r2SCAN meta-GGA run on GdOs2CP (Cmcm) finished: Fermi-level DOS including spin-orbit effects = 0.34 per eV per atom
r2SCAN meta-GGA run on WNi9Al2 (P4/mmm) finished: Fermi-level DOS including spin-orbit effects = 0.25 per eV per atom, cohesive energy including spin-orbit coupling = 4.97 eV per atom
r2SCAN meta-GGA run on rhombohedral La4Pt3 (R-3c) finished: Fermi-level DOS including spin-orbit effects = 0.81 per eV per atom, cohesive energy including spin-orbit coupling = 5.50 eV per atom
r2SCAN meta-GGA run on MgHfRh4Zn2 (P4/mmm) finished: Fermi-level DOS including spin-orbit effects = 0.35 per eV per atom, cohesive energy including spin-orbit coupling = 4.68 eV per atom
r2SCAN meta-GGA run on hexagonal Hf3Pd3Al2 (P63/mcm) finished: Fermi-level DOS including spin-orbit effects = 0.51 per eV per atom
r2SCAN meta-GGA run on monoclinic FrCm2F8 (C2/m) finished: Fermi-level DOS including spin-orbit effects = 0.65 per eV per atom
r2SCAN meta-GGA run on Co5Pt (Cm) finished: Fermi-level DOS including spin-orbit effects = 0.80 per eV per atom, cohesive energy including spin-orbit coupling = 4.73 eV per atom
r2SCAN meta-GGA run on tetragonal ordered V3W0.5Mo0.5 (P4/mmm) finished: Fermi-level DOS including spin-orbit effects = 1.28 per eV per atom